Calculated properties

LDA predicts that Ni$_{2}$PtMo (space group Pmm2) (remark: doubtful: it includes the strain energy of another functional's geometry) has a total energy with respect to the I$\bar{4}$m2 structure of 61.79 meV/atom.
PBEsol predicts that Zn$_{2}$La$_{2}$SiGe (space group P$\bar{6}$m2) has an atomic volume of 22 Å3/atom.
r²SCAN with HSE06 band edges gives ScSi on BP(001) (remark: this method failed a lab check: a barrier's change between two contacts on one III–V crystal; this method failed a lab check: a barrier's change between two nitrides or other such compounds on Si or Ge) an n-type SBH of 0.725 eV and a p-type SBH of 1.22 eV.
r²SCAN gives TaNi6Zn (space group P4/mmm) a volume dependence of the magnetic moment, ∂ln m/∂ln V of 1.22 and a bulk modulus of 218 GPa.
optPBE-vdW predicts that S substituting for O (site 3 of 5) in BaTiO3 (space group C2221) (1 in 18) (remark: doubtful: it includes the strain energy of another functional's geometry) has an energy of substitution of 3.5 eV.
HSE06 with spin–orbit coupling predicts that electrons in the conduction band of Be$_{3}$SrO$_{4}$ (space group P$\bar{6}$2c) has a Seebeck coefficient at 300 K and a carrier concentration of 1e+18 cm⁻³ of -402 μV K⁻¹, a Seebeck coefficient at 300 K and a carrier concentration of 1e+19 cm⁻³ of -211 μV K⁻¹ and a Seebeck coefficient at 300 K and a carrier concentration of 1e+20 cm⁻³ of -68 μV K⁻¹.
HSE06 gives W$_{4}$Bi$_{2}$SrO$_{16}$ (space group C2/c) a calculated lowest direct bandgap of 4.43 eV.
r²SCAN predicts that CuRhNiSr (space group R3m) has a Ni 3d orbital occupancy per atom of 8.9, a nickel 3d band centre (filled states only, Fermi level at zero) of -1.57 eV, a Rh 4d orbital occupancy per atom of 8.7, a rhodium 4d band centre (filled states only, Fermi level at zero) of -2.36 eV, a Cu 3d orbital occupancy per atom of 9.8 and a copper 3d band centre (filled states only, Fermi level at zero) of -2.89 eV.
r²SCAN predicts that Si(111) with a Ca$_{5}$Si$_{3}$ overlayer, with interfacial Ga has an interface energy per unit area of 0.34 J/m2.
r²SCAN+U+rVV10 gives NH$_{4}$Ti(C$_{2}$O$_{4}$)$_{2}$·2H$_{2}$O (space group P6$_{4}$22) a ratio of bulk modulus to shear modulus of 3.82, a v$_{l}$ of 5.95 km s⁻¹, a transverse wave speed c$_{T}$ of 2.62 km s⁻¹, an average speed of sound of 2.96 km s⁻¹, a Debye temperature θ$_{D}$ of 405 K and a theoretical minimum κ$_{L}$ of 1.3 W m-1 K-1.
HSE06 predicts that PdCs$_{2}$H$_{6}$ (space group Fm$\bar{3}$m) has an E$_{f}$ of -0.3 eV atom⁻¹.
HISS predicts that Ca7As3O2 (space group I4/mmm) has a lowest ω$_{opt}$(Γ) (< 0 if imaginary) of 69.87 cm^-1.
r²SCAN predicts that SrTiO3 (space group P21/m) has a 44 component of the elastic stiffness tensor in Voigt notation of 44.7 GPa, a 55 component of the elastic stiffness tensor in Voigt notation of 26.3 GPa, a 66 component of the elastic stiffness tensor in Voigt notation of 65.3 GPa, a 15 component of the elastic stiffness tensor in Voigt notation of -7.4 GPa, a 25 component of the elastic stiffness tensor in Voigt notation of -3.4 GPa and a 35 component of the elastic stiffness tensor in Voigt notation of 8.2 GPa.
PBEsol predicts that LaSrAsS (space group R3m) has a harmonic mean of the directional hole effective masses of 0.528 m₀, an isotropic shear modulus μ (Hill approximation) of 36.03 GPa, an isotropic Young's modulus in the Voigt–Reuss–Hill (VRH) scheme of 89.55 GPa, a C$_{11}$ of 107.3 GPa and a C$_{12}$ of 32.14 GPa.
DD-RSH-CAM predicts that a vacancy on the F sublattice in GaLiK$_{2}$F$_{6}$ (space group Fm$\bar{3}$m) has a charge-state transition level (0/+) referenced to the VBM of 9.56 eV, a charge-state transition level (0/+) under the CBM of 3.88 eV, a charge-state transition level (-/0) referenced to the VBM of 9.96 eV and a charge-state transition level (-/0) under the CBM of 3.49 eV.
r²SCAN predicts that Rb substituting for Cs in Cs2CaCd2Te4 (space group P-1) (1 in 8) has a lattice parameter a of 4.650 Å, a lattice constant b of 8.983 Å, a c-axis length of 9.061 Å, an average bond length at the dopant site (10 nearest neighbors) of 4.009 Å and a per-atom volume change ΔV/V$_{0}$ of -0.573 %.
r²SCAN predicts that CdYbP$_{2}$O$_{7}$ (space group P$\bar{1}$) has a (ρλ)_max (worst transport axis) of 152 ×10⁻¹⁶ Ω m² and a transport spin polarization P$_{t}$ of 36 %.
r²SCAN+rVV10 predicts that F-43m AlP(110) on Fm-3m CaS(100) has a work per unit area to separate the interface into two free surfaces of 0.410 J/m2, a d$_{min}$ (film–substrate) of 2.39 Å and an interfacial dipole energy of 1.26 eV.
r²SCAN predicts that Ba$_{2}$B$_{2}$O$_{5}$ (space group P2$_{1}$/c) has an electron Fröhlich coupling constant of 3.08, a polaron binding energy for electrons of 152 meV, an electron polaron effective mass of 1.0 m₀, a Fröhlich coupling constant α for holes of 11.0 and an effective longitudinal optical phonon frequency of 47 meV.
r²SCAN predicts that PtNi$_{4}$La (space group Cmmm) has a La 5d partial density of states at the Fermi level per eV per La atom of 0.24, a La 4f partial density of states at the Fermi level per eV per La atom of 0.043, a Ni 3d partial density of states at the Fermi level per eV per Ni atom of 0.74 and a Pt 5d partial density of states at the Fermi level per eV per Pt atom of 0.28.
r²SCAN+U gives perovskite TiGdO$_{3}$ a percent a-axis strain at 1% volumetric strain of 0.26, a Δb/b (%) per 1% ΔV/V of 0.38 and a percent c-axis strain at 1% volumetric strain of 0.36.
the Boltzmann equation for a metal (r²SCAN, scaled by Ziman's formula, with PBEsol's spin-orbit correction) gives Mo$_{2}$Ta$_{2}$C$_{3}$ (space group C2/m) a Ziman resistivity ρ$_{e}$-ph at T = 77 K (r²SCAN plus SOC correction, if any) of 6.89 micro-ohm cm.
r²SCAN gives LiSbP2O7 (space group P21) an electric field gradient V$_{zz}$ at Li of 0.171 ×10²¹ V/m², an EFG asymmetry parameter η at the Li site of 0.52, a modulus of the lithium nuclear quadrupole coupling e²Qq/h of 0.165 MHz, a highest NQR transition frequency for Li of 0.086 MHz, an electric field gradient V$_{zz}$ at Sb of -27.1 ×10²¹ V/m² and an EFG asymmetry parameter η at the Sb site of 0.18.
r²SCAN predicts that RhCr$_{2}$ (space group Fd$\bar{3}$m) has an atomic volume of 12 Å3/atom.